Within PBEsol+DMFT, Al3Ru2 in I4/mmm is found to have an electronic heat capacity coefficient of 3.090 mJ/(mol K²). Within PBEsol+DMFT, LaPrFe2Ge6 in Pmn21 (2 + 2 superlattice) is found to have an electronic heat capacity coefficient of 12.99 mJ/(mol K²). RuTi3 in Fm-3m (at 5 GPa) was studied in PBEsol+DMFT, where its electronic heat capacity coefficient equals 22.752 mJ/(mol K²). Within PBEsol+DMFT, MoTa3 in Immm is found to have an electronic heat capacity coefficient of 8.888 mJ/(mol K²).